We ran optB86b-vdW on trigonal GeI<sub>5</sub>InSr<sub>3</sub> [P3m1, #156] and found that its magnetic moment per formula unit is 0.00 μB.
We ran HSE12s on cubic copper zinc oxide (Cu<sub>2</sub>ZnO<sub>4</sub>) [Fd-3m, #227] and found that its net moment is 4.00 μB per formula unit.
When rhombohedral iron zinc lead oxide (FeZnPb<sub>2</sub>O<sub>6</sub>) [R3, #146] is calculated with SOGGA (remark: other calculations of this phase find no net moment), the total magnetic moment is 4.12 μB per formula unit.
When monoclinic O<sub>28</sub>SiSn<sub>3</sub>Ti<sub>4</sub>Y<sub>8</sub> [P2/m, #10] is calculated with r²SCANh, the total spin moment per formula unit is 0.00 μB.